Calculated properties

Pt5CoFe2 (P4/mmm) | GGA-PBE | total magnetic moment: 9.94 μB per formula unit
SnY5Te5 (C2/m) | r2SCAN+rVV10 | total magnetic moment: 0.00 μB per formula unit
SnPdFeGeS4 (P2_1) | r2SCAN+rVV10 | total magnetic moment: 0.00 μB per formula unit
Bi2LaO4Cl (P4/mmm) | r2SCAN meta-GGA | total magnetic moment: 0.00 μB per formula unit
PdY3 (Pnma) | r2SCAN meta-GGA | total magnetic moment: 0.7 μB per formula unit
PdCe2Ge (P2_1/m) | BEEF-vdW (remark: another spin order may be lower) | total magnetic moment: 2.08 μB per formula unit
Ruddlesden–Popper Zr2Ba3O7 | HSE06 hybrid DFT | total magnetic moment: 0.00 μB per formula unit
ZnNi4Ge3 (R3) | r2SCAN meta-GGA | total magnetic moment: 0.00 μB per formula unit
MgBaO2 (P3_121) | r2SCAN meta-GGA | total magnetic moment: 0.00 μB per formula unit
In3Pt2Sc3 (Cmcm) | r2SCAN meta-GGA | total magnetic moment: 0.00 μB per formula unit
scheelite-type MoCaO4 (I4_1/a) | r2SCAN meta-GGA | total magnetic moment: 0.00 μB per formula unit
Hg3Te2Se (Imm2) | r2SCAN+rVV10 | total magnetic moment: 0.00 μB per formula unit
Re2SiO6 (P-31m) | r2SCAN meta-GGA | total magnetic moment: 0.00 μB per formula unit
α-NaFeO2-type HfSrN2 | r2SCAN+rVV10 | total magnetic moment: 0.00 μB per formula unit
ThCd6Cu12Ge5Te24 (C2) | HSEsol | total magnetic moment: 0.00 μB per formula unit
C14H8CuN8 (Cc) | r2SCAN+rVV10 | total magnetic moment: 1.00 μB per formula unit